Simulation summary

Within HSE06 with spin–orbit coupling, electrons in BaScF5 [C2/c] (remark: The electrons are so heavy that they may hop rather than move in bands, which the calculation assumes) is found to have a Seebeck coefficient at 900 K (doping 1e+18 per cm³) of -851 μV/K, a Seebeck coefficient at 900 K (doping 1e+19 per cm³) of -653 μV/K, a Seebeck coefficient at 900 K (doping 1e+20 per cm³) of -454 μV/K and a Seebeck coefficient at 900 K (doping 1e+21 per cm³) of -254 μV/K.

Holes in AlGaZnTeSe$_3$ [P1, #1] was studied in HSE06 with spin–orbit coupling, where its Seebeck coefficient at 900 K (doping 1e+18 per cm³) equals 674 μV/K, its Seebeck coefficient at 900 K (doping 1e+19 per cm³) equals 476 μV/K, its Seebeck coefficient at 900 K (doping 1e+20 per cm³) equals 288 μV/K and its Seebeck coefficient at 900 K (doping 1e+21 per cm³) equals 133 μV/K.

Holes in CuBa$_2$O$_2$Br [R$\bar{3}$m, #166] was studied in HSE06 with spin–orbit coupling (remark: The holes are so heavy that they may hop rather than move in bands, which the calculation assumes), where its Seebeck coefficient at 900 K (doping 1e+18 per cm³) equals 875 μV/K, its Seebeck coefficient at 900 K (doping 1e+19 per cm³) equals 677 μV/K, its Seebeck coefficient at 900 K (doping 1e+20 per cm³) equals 478 μV/K and its Seebeck coefficient at 900 K (doping 1e+21 per cm³) equals 278 μV/K.

Within HSE06 with spin–orbit coupling, electrons in GeSb$_2$Te$_4$ [R3m, #160] is found to have a Seebeck coefficient at 900 K (doping 1e+18 per cm³) of 15 μV/K, a Seebeck coefficient at 900 K (doping 1e+19 per cm³) of 2 μV/K, a Seebeck coefficient at 900 K (doping 1e+20 per cm³) of -85 μV/K and a Seebeck coefficient at 900 K (doping 1e+21 per cm³) of -112 μV/K.

Electrons in SnBaS$_3$ [Pnma, #62] was studied in r²SCAN with spin–orbit coupling (remark: The undoped crystal's own electrons and holes change the coefficient by 10 μV/K or more up to 10¹⁸ per cm³ at 900 K, and the second set's often at heavier doping and lower temperature too. Those values hang on the gap, and on giving electrons and holes the same relaxation time. r2SCAN usually makes a gap too narrow), where its Seebeck coefficient at 900 K (doping 1e+18 per cm³) equals -623 μV/K, its Seebeck coefficient at 900 K (doping 1e+19 per cm³) equals -465 μV/K, its Seebeck coefficient at 900 K (doping 1e+20 per cm³) equals -268 μV/K and its Seebeck coefficient at 900 K (doping 1e+21 per cm³) equals -87 μV/K.

Holes in Ba$_2$TeO$_5$ [C2/c, #15] was studied in HSE06 with spin–orbit coupling (remark: The holes are so heavy that they may hop rather than move in bands, which the calculation assumes), where its Seebeck coefficient at 900 K (doping 1e+18 per cm³) equals 860 μV/K, its Seebeck coefficient at 900 K (doping 1e+19 per cm³) equals 662 μV/K, its Seebeck coefficient at 900 K (doping 1e+20 per cm³) equals 463 μV/K and its Seebeck coefficient at 900 K (doping 1e+21 per cm³) equals 265 μV/K.

Within HSE06 with spin–orbit coupling, electrons in Mo$_2$AlKO$_8$ [P$\bar{3}$m1, #164] (remark: The electrons are so heavy that they may hop rather than move in bands, which the calculation assumes) is found to have a Seebeck coefficient at 900 K (doping 1e+18 per cm³) of -864 μV/K, a Seebeck coefficient at 900 K (doping 1e+19 per cm³) of -666 μV/K, a Seebeck coefficient at 900 K (doping 1e+20 per cm³) of -467 μV/K and a Seebeck coefficient at 900 K (doping 1e+21 per cm³) of -267 μV/K.

Within r²SCAN with spin–orbit coupling, holes in Tb$_2$O$_2$S [P$\bar{3}$m1, #164] is found to have a Seebeck coefficient at 900 K (doping 1e+18 per cm³) of 729 μV/K, a Seebeck coefficient at 900 K (doping 1e+19 per cm³) of 531 μV/K, a Seebeck coefficient at 900 K (doping 1e+20 per cm³) of 334 μV/K and a Seebeck coefficient at 900 K (doping 1e+21 per cm³) of 150 μV/K.